First-principles data

r2SCAN meta-GGA run on CaAg4F6 [P1] finished: elastic constant C45 = -1.7 GPa, elastic constant C46 = -0.6 GPa, elastic constant C56 = 8.2 GPa
r2SCAN+rVV10 run on TlTaSe3 [Pnma] finished: elastic constant C11 = 42.5 GPa, elastic constant C12 = 22.5 GPa, elastic constant C13 = 30.1 GPa, elastic constant C22 = 104 GPa, elastic constant C23 = 17.5 GPa, elastic constant C33 = 46.9 GPa
r2SCAN+U and HSE06 run on ZnMn2GeO6 [R3] finished: elastic constant C15 = 1.1 GPa
r2SCAN+rVV10 run on Sr3P4 [Fdd2] finished: elastic constant C44 = 31.9 GPa, elastic constant C55 = 27.9 GPa, elastic constant C66 = 33.2 GPa
r2SCAN meta-GGA run on NH4GdP4O12 [C2/c] finished: elastic constant C46 = 5.8 GPa
r2SCAN+rVV10 run on C12H10Cd2N16 [P-1] finished: elastic constant C11 = 31.2 GPa, elastic constant C12 = 11.3 GPa, elastic constant C13 = 10.3 GPa, elastic constant C22 = 25.4 GPa, elastic constant C23 = 11.7 GPa, elastic constant C33 = 36.1 GPa
r2SCAN meta-GGA run on V8Al4C3N [P-3m1] finished: elastic constant C11 = 351 GPa, elastic constant C12 = 82.4 GPa, elastic constant C13 = 118 GPa, elastic constant C33 = 350 GPa, elastic constant C44 = 159 GPa, elastic constant C14 = 1.5 GPa
r2SCAN meta-GGA run on Ba2Zn3Ga5 [P-4m2] finished: elastic constant C11 = 90.6 GPa, elastic constant C12 = 24.3 GPa, elastic constant C13 = 40.3 GPa, elastic constant C33 = 80.7 GPa, elastic constant C44 = 35.5 GPa, elastic constant C66 = 28.8 GPa
r2SCAN+rVV10 run on SrSnS2 [P21/c] finished: elastic constant C46 = -1.5 GPa
r2SCAN+U run on MgCoBO4 [Pnma] finished: elastic constant C11 = 276 GPa, elastic constant C12 = 105 GPa, elastic constant C13 = 103 GPa, elastic constant C22 = 364 GPa, elastic constant C23 = 130 GPa, elastic constant C33 = 429 GPa
r2SCAN meta-GGA run on Rh2Ga9 [Pc] finished: elastic constant C46 = -8.3 GPa
r2SCAN+U run on Sr3Ti2VO9 [C2/m] finished: elastic constant C46 = -0.8 GPa
r2SCAN meta-GGA run on Nb3Te2 [P21/m] finished: elastic constant C44 = 63.1 GPa, elastic constant C55 = 31.1 GPa, elastic constant C66 = 43.4 GPa, elastic constant C15 = 0.6 GPa, elastic constant C25 = -9.8 GPa, elastic constant C35 = 5.9 GPa
r2SCAN+U run on Ca2Fe(BO3)2 [P-1] finished: elastic constant C11 = 197 GPa, elastic constant C12 = 102 GPa, elastic constant C13 = 83.2 GPa, elastic constant C22 = 224 GPa, elastic constant C23 = 62.1 GPa, elastic constant C33 = 163 GPa
r2SCAN+U run on Ca2ScWO6 [P21/c] finished: elastic constant C44 = 73.9 GPa, elastic constant C55 = 80.4 GPa, elastic constant C66 = 103 GPa, elastic constant C15 = 1.1 GPa, elastic constant C25 = 5.5 GPa, elastic constant C35 = -11.0 GPa
r2SCAN+rVV10 run on In2GeTe4 [I-42m] (remark: elastically unstable) finished: elastic constant C11 = 32.9 GPa, elastic constant C12 = 29.6 GPa, elastic constant C13 = 18.6 GPa, elastic constant C33 = 25.3 GPa, elastic constant C44 = -15.1 GPa, elastic constant C66 = 11.0 GPa